wurtzite ZnO (space group P63mc) was studied in LDA, where its unit cell volume equals 45.14 Å³ and its number of formula units Z equals 2.
Hf$_{3}$WO$_{8}$ (space group Cmmm) was studied in PBE, where its unit cell volume equals 301.7 Å³ and its number of atoms in the cell equals 24.
monoclinic Pb2SeSO6 (space group Pm, monoclinic) was studied in MACE-MPA-0 (machine-learned potential), where its unit cell volume equals 162.8 Å³, its number of atoms in the cell equals 10 and its volume per atom equals 16.28 Å³.
Ag8Cu (space group C2/m) was studied in SevenNet-0 (machine-learned potential), where its unit cell volume equals 313.9 Å³ and its number of formula units Z equals 2.
Within PET-OMAD-S (machine-learned potential), RuCo2Ni2Si10 (space group R3m) is found to have a unit cell volume (hexagonal axes, Z = 3) of 590.5 Å³.
rock salt HfN (space group Fm$\bar{3}$m) was studied in SCAN, where its unit cell volume (Z = 4) equals 90.93 Å³.
Ba3Ag(PF6)8 (space group Amm2) was studied in HSE06+D3, where its unit cell volume (Z = 2) equals 1723 Å³.
Within MS2, BiSeBr (space group Pnma) is found to have a unit cell volume of 376.6 Å³ and a number of formula units Z of 4.
Within r2SCAN+U, NiFeO$_{2}$(OH)$_{2}$ (space group Cc) is found to have a unit cell volume of 253.4 Å³, a number of atoms in the cell of 32 and a volume per atom of 7.920 Å³.
Ba$_{2}$CoAgN$_{2}$ (space group Pmmm) was studied in PET-OMat-S (machine-learned potential), where its unit cell volume equals 124.9 Å³ and its number of atoms in the cell equals 6.
Within PET-OMAD-S (machine-learned potential), PdSi (space group P6$_{3}$/mmc) is found to have a unit cell volume of 61.53 Å³, a number of formula units Z of 2 and a volume per atom of 15.38 Å³.
Within PBEsol, SrCaPt$_{4}$Sb$_{4}$ (space group P4mm) is found to have a unit cell volume of 226.5 Å³ and a number of atoms in the cell of 10.
Within r2SCAN, Ta$_{2}$CAs$_{2}$ (space group P$\bar{3}$m1) is found to have a unit cell volume of 87.20 Å³ and a number of atoms in the cell of 5.
Within PET-MAD-S 1.6 (machine-learned potential), SrCa2F6 (space group I4/mmm) is found to have a unit cell volume (Z = 2) of 259.0 Å³.
Within r2SCAN, Ta3Au2C2 (space group P63/mmc) is found to have a unit cell volume of 198.5 Å³ and a number of atoms in the cell of 14.
Na3LiCl4 (space group Pm-3m) was studied in PBE+D4, where its unit cell volume equals 171.5 Å³, its number of formula units Z equals 1 and its volume per atom equals 21.44 Å³.
KMnCrF6 (space group F-43m) was studied in PBE, where its unit cell volume equals 532.1 Å³ and its number of formula units Z equals 4.
HfZrNiGa$_{3}$ (space group R3m) was studied in HSE12s, where its unit cell volume (hexagonal axes, Z = 3) equals 289.1 Å³.
La2CdTe4 (space group I-42d) was studied in r2SCAN+rVV10, where its unit cell volume equals 896.0 Å³ and its number of formula units Z equals 4.
Within r2SCAN+U, NiCrRhO$_{4}$ (space group Imma) is found to have a unit cell volume of 295.4 Å³ and a number of formula units Z of 4.
Nb$_{2}$W$_{2}$S$_{3}$Se$_{4}$Te (space group Cm) was studied in rev-vdW-DF2, where its unit cell volume equals 501.6 Å³ and its number of formula units Z equals 2.
Within r2SCAN+rVV10, BaMgSe$_{2}$ (space group Pnma) is found to have a unit cell volume (Z = 4) of 449.0 Å³.
Within r2SCAN, Ca$_{2}$NiSi (space group Pnma) is found to have a unit cell volume of 374.6 Å³ and a number of atoms in the cell of 16.
NiGa$_{2}$Te$_{4}$ (space group P1) was studied in r2SCAN+rVV10, where its unit cell volume equals 201.0 Å³ and its number of formula units Z equals 1.
SnWO$_{5}$ (space group Pmn2$_{1}$) was studied in LDA, where its unit cell volume (Z = 2) equals 193.0 Å³.
Within PET-OMAD-S (machine-learned potential), TaGe (space group P6$_{3}$/mmc) is found to have a unit cell volume of 85.29 Å³ and a number of formula units Z of 2.
Within PET-OMAD-S (machine-learned potential), Ti$_{2}$Pt$_{2}$SnSi (space group P$\bar{4}$m2) is found to have a unit cell volume of 107.9 Å³, a number of formula units Z of 1 and a volume per atom of 17.99 Å³.
Within r2SCAN, KNi$_{2}$Te$_{3}$ (space group P$\bar{3}$m1) is found to have a unit cell volume (Z = 2) of 339.5 Å³.
Within PBE, BaCrO$_{4}$ (space group Pnma) is found to have a unit cell volume of 384.5 Å³ and a number of atoms in the cell of 24.
Within PBEsol+D3(BJ), BaBe$_{2}$PAs (space group I4mm) is found to have a unit cell volume (Z = 2) of 176.9 Å³ and a volume per atom of 17.69 Å³.
RhAl$_{3}$ (space group P$\bar{6}$m2) was studied in vdW-DF2, where its unit cell volume (Z = 1) equals 66.90 Å³ and its volume per atom equals 16.73 Å³.
Mg$_{3}$Mn$_{3}$CoO$_{8}$ (space group C2/m) was studied in PBE+U, where its unit cell volume (30 atoms) equals 314.7 Å³.